Compound & Symmetry & Case & Functional & Remark & Result \\
\hline
orthorhombic perovskite LaGaO$_3$ & - & (100) face, O termination above LaGaO, from the bulk band edges & DFT-r2SCAN & - & surface ionization energy 6.6 eV \\
Bi10Mo3O24 & C2 & Mo on Bi's site, site 4c at 0.24 0.48 0.81 & DD-RSH-CAM & From another starting structure this defect rearranged the whole cell, so a lower form exists, its energies are upper limits, and its levels may be wrong & transition level above valence band (+3/+2) 2.91 eV; transition level below conduction band (+3/+2) 1.66 eV; transition level above valence band (+2/0) 3.03 eV; transition level below conduction band (+2/0) 1.55 eV; transition level above valence band (0/-1) 3.58 eV; transition level below conduction band (0/-1) 1.00 eV \\
PbSeO3 & P21/m & holes & r²SCAN + spin-orbit coupling & - & highest power factor over relaxation time (300 K) 8.3 ×10¹⁰ W/(m K² s); highest power factor over relaxation time (600 K) 20 ×10¹⁰ W/(m K² s); highest power factor over relaxation time (900 K) 31 ×10¹⁰ W/(m K² s) \\
rock-salt EuTe & Fm-3m & - & AM05 & - & net magnetic moment 3.5 μB per atom \\